Computed values

Pu2MgTl3S6 (space group C2/m) was studied in r2SCAN+rVV10, where its hull distance equals 25 meV atom⁻¹, its cohesive energy equals 4.24 eV/atom, its crystallographic density Dx equals 7.21 g/cm^3 and its ΔHf (incl. SOC) equals -1.313 eV/atom.